DFT results

Compound, Space group, Functional, Result
orthorhombic AuHS, Aem2, vdW-DF3-opt2, volume of the unit cell (Z = 4) 216.5 Å³
trigonal ordered In0.25Al0.75Sb0.5As0.5, P3m1, r2SCAN meta-GGA, volume of the unit cell 219.1 Å³; number of atoms in the cell 8
monoclinic ordered Mg1.5Zn0.5OS, C2, HSE06 hybrid DFT, volume of the unit cell 257.8 Å³; number of atoms in the cell 16
trigonal CsZnGaF6, P312, AM05, volume of the unit cell 161.1 Å³; number of atoms in the cell 9; volume per atom 17.90 Å³
monoclinic CuHg2Be2GaTe6, P21, r2SCAN+rVV10, volume of the unit cell 660.5 Å³; number of atoms in the cell 24
orthorhombic TaWMo, Fmm2, r2SCAN meta-GGA, volume of the unit cell 196.6 Å³; number of atoms in the cell 12; volume per atom 16.38 Å³
hexagonal NbRu, P-6m2, DFT-LDA, volume of the unit cell (Z = 1) 29.88 Å³; volume per atom 14.94 Å³
YCu, Cmcm, r2SCAN meta-GGA, volume of the unit cell (8 atoms) 172.3 Å³
orthorhombic HfTaNbAl9, Fmm2, r2SCAN+SOC, volume of the unit cell 772.9 Å³; number of atoms in the cell 48
trigonal copper germanium sulphide, P31, r2SCAN meta-GGA, volume of the unit cell (18 atoms) 329.0 Å³
La3Hg3Bi4, I-43d, DFT (PBEsol), volume of the unit cell 1179 Å³; number of atoms in the cell 40
CaMnO3, R-3, r2SCAN+U, volume of the unit cell (hexagonal axes) 345.9 Å³; number of atoms in the cell 30; volume per atom 11.53 Å³
orthorhombic In3GaSb4, Amm2, WC, volume of the unit cell 557.3 Å³; number of formula units Z 2; volume per atom 34.83 Å³
Y4PtIn12, Im-3m, r2SCAN meta-GGA, volume of the unit cell (Z = 2) 819.4 Å³; volume per atom 24.10 Å³
cubic YAu3, Pm-3m, DFT (PBEsol), volume of the unit cell (Z = 1) 78.14 Å³; volume per atom 19.53 Å³
CaAgSe2, P1, r2SCAN meta-GGA, volume of the unit cell (Z = 20) 1939 Å³
orthorhombic Ga4N2AsSb, Pmm2, r2SCAN+rVV10, volume of the unit cell (8 atoms) 144.2 Å³
tetragonal MnFe2Co, I4/mmm, r2SCAN meta-GGA, volume of the unit cell (Z = 2) 93.92 Å³
monoclinic BaCuBiS3, P21/m, r2SCAN meta-GGA, volume of the unit cell 303.7 Å³; number of formula units Z 2
rhombohedral IrCo2Ni2Si10, R3m, r2SCAN meta-GGA, "volume of the unit cell (hexagonal axes, 45 atoms) 592.8 Å³"
monoclinic MgAsS2Br, C2/m, r2SCAN+rVV10, volume of the unit cell (Z = 4) 440.6 Å³
rhombohedral Y2N, R-3m, r2SCAN-L, "volume of the unit cell (hexagonal axes, 18 atoms) 375.9 Å³"
trigonal Li2Pt2Ti2O9, P-3c1, r2SCAN meta-GGA, volume of the unit cell (30 atoms) 313.2 Å³
rhombohedral NiAgCu3, R3m, EAM (force field), "volume of the unit cell (hexagonal axes, Z = 3) 195.8 Å³; volume per atom 13.05 Å³"